First-principles data

* C20H12CuN2O4 (P21/c): r2SCAN+rVV10 effective hole mass parallel to a 27 m_e
* CsCoRuF6 (P-1): r2SCAN+U effective mass of holes in the [01−1] direction 2.0 m_e
* RbBaTaS4 (Pnma): r2SCAN+rVV10 effective hole mass along the crystallographic c axis 0.74 m_e, hole effective mass along b 0.75 m_e, effective hole mass parallel to a 6.4 m_e
* BiCd2PaO6 (R3): r2SCAN in-plane (ab) hole effective mass 2.1 m_e, effective hole mass along the crystallographic c axis 1.6 m_e
* Tl2TiSb2Se6 (C2/m): r2SCAN+rVV10 mh at 6° to [100] 0.11 m_e, hole effective mass along b 0.30 m_e, hole effective mass at 6° from the normal to the ab plane 0.54 m_e
* CaGa2P2 (P63/mmc): r2SCAN in-plane (ab) hole effective mass 0.40 m_e, effective hole mass along the crystallographic c axis 0.097 m_e
* ordered Sr0.5Ca0.5CuO2 (I4/mmm): r2SCAN in-plane (ab) hole effective mass 0.31 m_e
* K2MnCrCl6 (I4/m): r2SCAN+U+rVV10 in-plane (ab) hole effective mass 11 m_e, effective hole mass along the crystallographic c axis 1.1 m_e
* Cs2HAsO4·2H2O (P21/c): r2SCAN hole effective mass at 6° from [101] 22 m_e
* RbBe2Br5 (C2): r2SCAN+rVV10 hole effective mass along b 4.2 m_e, hole effective mass at 23° from [101] 7.0 m_e, effective mass of holes in the [10−1] direction 8.6 m_e
* Hg3CdCl8 (R-3m): r2SCAN+rVV10 in-plane (ab) hole effective mass 2.7 m_e, effective hole mass along the crystallographic c axis 1.6 m_e
* Ca3Co3(AsO4)4 (P21/c): r2SCAN+U hole effective mass along b 25 m_e
* Mg3AsN (P4/mbm): r2SCAN in-plane (ab) hole effective mass 0.46 m_e, effective hole mass along the crystallographic c axis 0.95 m_e
* GeIrTe (P21/c): r2SCAN hole effective mass at 8° from the c axis 0.19 m_e, hole effective mass along b 0.50 m_e, hole effective mass at 8° from the normal to the bc plane 1.8 m_e
* KSb3O4Br2 (Amm2): r2SCAN hole effective mass along b 0.80 m_e, effective hole mass along the crystallographic c axis 1.7 m_e, effective hole mass parallel to a 18 m_e
* C13H19ClGeN2 (P-1): r2SCAN+rVV10 hole effective mass at 23° from [10−1] 3.1 m_e, hole effective mass at 4° from [101] 4.4 m_e, hole effective mass at 3° from the normal to the ac plane 42 m_e
* MgSn2F6 (P21/c): r2SCAN hole effective mass at 2° from the normal to the ab plane 1.5 m_e, hole effective mass along b 7.7 m_e, mh at 2° to [100] 13 m_e
* K2CuIBr6 (I4/mmm): r2SCAN+rVV10 in-plane (ab) hole effective mass 0.094 m_e, effective hole mass along the crystallographic c axis 0.56 m_e
* Rb4La3ScSe8 (R-3m): r2SCAN+rVV10 in-plane (ab) hole effective mass 0.71 m_e, effective hole mass along the crystallographic c axis 3.6 m_e
* C9H6O3W (P21/m): r2SCAN+rVV10 hole effective mass along b 15 m_e, hole effective mass at 19° from the normal to the bc plane 16 m_e, hole effective mass at 19° from the c axis 21 m_e
* KNb2Cl11 (P-1): r2SCAN+rVV10 hole effective mass at 17° from the normal to the ac plane 2.4 m_e, mh at 14° to [100] 5.7 m_e
* C11H9Cl2NO5 (P-1): r2SCAN+rVV10 hole effective mass at 4° from the c axis 7.0 m_e, hole effective mass at 13° from the normal to the bc plane 34 m_e
* Rb3AsCl6 (P21/c): r2SCAN+rVV10 hole effective mass along b 3.7 m_e, effective hole mass along the ab-plane normal 3.7 m_e, effective hole mass parallel to a 4.7 m_e
* ZnNi3O7 (R-3): r2SCAN+U in-plane (ab) hole effective mass 33 m_e, effective hole mass along the crystallographic c axis 21 m_e